{"formula": "Ca2YMgO", "sg": "#123", "xc": "r2SCAN", "mean ε2 over 800–2500 nm (interband only, no Drude term)": 16}
{"formula": "Sc2Ga3Al", "sg": "P63/mmc", "xc": "r2SCAN", "mean ε2 over 800–2500 nm (interband only, no Drude term)": 32}
{"formula": "ScZr2P3", "sg": "#62", "xc": "r2SCAN", "mean ε2 over 800–2500 nm (interband only, no Drude term)": 11}
{"formula": "MgHf3In4", "sg": "#53", "xc": "r2SCAN", "mean ε2 over 800–2500 nm (interband only, no Drude term)": 42}
{"formula": "ScPdGe", "sg": "#187", "xc": "r2SCAN", "mean ε2 over 800–2500 nm (interband only, no Drude term)": 16}
{"formula": "Pd8AuIn2", "sg": "#12", "xc": "r2SCAN", "mean ε2 over 800–2500 nm (interband only, no Drude term)": 40}
{"formula": "Sr2Ir4ZnGe3", "sg": "#115", "xc": "r2SCAN", "mean ε2 over 800–2500 nm (interband only, no Drude term)": 34}
{"formula": "Zr2P", "sg": "Pnma", "xc": "r2SCAN", "mean ε2 over 800–2500 nm (interband only, no Drude term)": 36}
{"formula": "Pd4Cu3Si", "sg": "I4/mmm", "xc": "r2SCAN", "mean ε2 over 800–2500 nm (interband only, no Drude term)": 34}
{"formula": "LaMgPd6", "sg": "#123", "xc": "r2SCAN", "mean ε2 over 800–2500 nm (interband only, no Drude term)": 22}
{"formula": "Zr6Ga3C2N", "sg": "C2/m", "xc": "r2SCAN", "mean ε2 over 800–2500 nm (interband only, no Drude term)": 30}
{"formula": "BaCo2AsP", "sg": "#107", "xc": "r2SCAN", "mean ε2 over 800–2500 nm (interband only, no Drude term)": 17}